DFT results

With r2SCAN, we obtain for ordered CoSb$_{0.25}$As$_{0.75}$ in Pm, #6 a cobalt 3d density of states at the Fermi energy per eV per cobalt atom of 0.68, an antimony 5s density of states at the Fermi energy per eV per antimony atom of 0.032, an antimony 5p density of states at the Fermi energy per eV per antimony atom of 0.23, an arsenic 4s density of states at the Fermi energy per eV per arsenic atom of 0.026 and an arsenic 4p density of states at the Fermi energy per eV per arsenic atom of 0.23.
Calculations on Sr2Rh3PtSb4 in P-4m2 with r2SCAN yield a strontium 4d density of states at the Fermi energy per eV per strontium atom of 0.37, a rhodium 4d density of states at the Fermi energy per eV per rhodium atom of 0.60, a platinum 5d density of states at the Fermi energy per eV per platinum atom of 0.40, an antimony 5s density of states at the Fermi energy per eV per antimony atom of 0.042 and an antimony 5p density of states at the Fermi energy per eV per antimony atom of 0.39.
With r2SCAN, we obtain for V$_{3}$Mn$_{2}$Al$_{2}$ in R-3m, #166 a vanadium 3d density of states at the Fermi energy per eV per vanadium atom of 0.30, a manganese 3d density of states at the Fermi energy per eV per manganese atom of 0.17 and an aluminum 3p density of states at the Fermi energy per eV per aluminum atom of 0.052.
Calculations on TaNb$_{6}$Pd in Pm-3, #200 with r2SCAN yield a tantalum 5d density of states at the Fermi energy per eV per tantalum atom of 1.27, a niobium 4d density of states at the Fermi energy per eV per niobium atom of 1.47 and a palladium 4d density of states at the Fermi energy per eV per palladium atom of 0.58.
With r2SCAN, we obtain for Ir$_{2}$ZrSn in P6$_{3}$/mmc, #194 a zirconium 4d density of states at the Fermi energy per eV per zirconium atom of 0.60, an iridium 5d density of states at the Fermi energy per eV per iridium atom of 0.60, a tin 5s density of states at the Fermi energy per eV per tin atom of 0.023 and a tin 5p density of states at the Fermi energy per eV per tin atom of 0.41.
Calculations on LaNi$_{3}$Si$_{2}$ in P6$_{3}$/mmc, #194 with r2SCAN yield a lanthanum 5d density of states at the Fermi energy per eV per lanthanum atom of 0.87, a lanthanum 4f density of states at the Fermi energy per eV per lanthanum atom of 0.079, a nickel 3d density of states at the Fermi energy per eV per nickel atom of 0.55 and a silicon 3p density of states at the Fermi energy per eV per silicon atom of 0.33.
Calculations on MgAu6Sb in P4/mmm with r2SCAN yield a gold 5d density of states at the Fermi energy per eV per gold atom of 0.10, an antimony 5s density of states at the Fermi energy per eV per antimony atom of 0.051 and an antimony 5p density of states at the Fermi energy per eV per antimony atom of 0.69.
With r2SCAN, we obtain for Ta$_{2}$FeRh$_{9}$ in P4/mmm, #123 a tantalum 5d density of states at the Fermi energy per eV per tantalum atom of 0.29, an iron 3d density of states at the Fermi energy per eV per iron atom of 0.33 and a rhodium 4d density of states at the Fermi energy per eV per rhodium atom of 0.60.
With r2SCAN, we obtain for SrAu$_{10}$Ga$_{2}$ in Fmmm, #69 a strontium 4d density of states at the Fermi energy per eV per strontium atom of 0.23, a gold 5d density of states at the Fermi energy per eV per gold atom of 0.074, a gallium 4s density of states at the Fermi energy per eV per gallium atom of 0.14 and a gallium 4p density of states at the Fermi energy per eV per gallium atom of 0.29.
Calculations on LaRhSi in P4/nmm, #129 with r2SCAN yield a lanthanum 5d density of states at the Fermi energy per eV per lanthanum atom of 0.079, a lanthanum 4f density of states at the Fermi energy per eV per lanthanum atom of 0.018, a rhodium 4d density of states at the Fermi energy per eV per rhodium atom of 0.15 and a silicon 3p density of states at the Fermi energy per eV per silicon atom of 0.094.
With r2SCAN, we obtain for Hf$_{4}$Ta$_{2}$C$_{3}$As$_{3}$ in C2/c, #15 a hafnium 5d density of states at the Fermi energy per eV per hafnium atom of 0.33, a tantalum 5d density of states at the Fermi energy per eV per tantalum atom of 0.45, a carbon 2p density of states at the Fermi energy per eV per carbon atom of 0.062, an arsenic 4s density of states at the Fermi energy per eV per arsenic atom of 0.011 and an arsenic 4p density of states at the Fermi energy per eV per arsenic atom of 0.14.
Calculations on AgAu$_{4}$ in I4/m, #87 with r2SCAN yield a silver 4d density of states at the Fermi energy per eV per silver atom of 0.053 and a gold 5d density of states at the Fermi energy per eV per gold atom of 0.078.